Nb<sub>2</sub>SSe<sub>2</sub> in P2<sub>1</sub>/m by GGA-PBEsol -> 300 K nanowire resistivity for a square cross section 8 nm on a side 165.6 μΩ cm